Within PBE0, Hf3 O10 Sr4 (I4/mmm) is found to have a calculated lowest direct band-gap energy E_dir of 6.285 eV.
Ge2 O6 Pb1 Sr1 (Fm3̄m) (+1.5% strain along [111], no Poisson relaxation) was studied in r2SCAN meta-GGA, where its calculated lowest direct band-gap energy E_dir equals 0.492 eV.